[DFT-LDA] Fe2CoGe (C2/m) (remark: another spin order may be lower): magnetic moment per formula unit = 5.18 μB